First-principles data

We ran GW (G0W0@PBE) on MgO (magnesia) and found that its calculated band gap is 7.21 eV. Experiment gives it a band gap of 7.8 eV (magnesia).